First-principles data

crystal; symmetry; functional; remark; result
tetragonal zirconium(IV) silicate (ZrSiO4); I41/amd; r²SCAN; -; cell volume V (24 atoms) 262.8 Å³
hexagonal SrHOI; P63mc; r2SCAN+D4; -; "volume of the conventional unit cell (Z = 2) 180.2 Å³; volume per atom 22.53 Å³"
tetragonal cobalt monoaluminide (CoAl); P4/mmm; MS0; -; "unit cell volume 22.43 Å³; number of atoms in the cell 2"
orthorhombic CuInHfO4; Imma; r²SCAN; doubtful: a reported test of magnetic order or of stability may not show what is said of it; "unit cell volume 338.0 Å³; number of atoms in the cell 28"
trigonal RbMgInBr6; P312; PBEsol+D3(BJ); -; "cell volume V (Z = 1) 293.4 Å³; volume per atom 32.59 Å³"
tetragonal ordered Cd0.8Zn0.2Se0.2Te0.8; I-4m2; Stillinger-Weber (force field); -; volume of the unit cell (20 atoms) 629.9 Å³
tetragonal Sc6PtAuIn4; I4/mmm; PBEsol; -; unit cell volume (Z = 2) 492.8 Å³
trigonal BaNbAs2O8; P-3m1; r²SCAN; -; "conventional cell volume 193.7 Å³; number of formula units Z 1"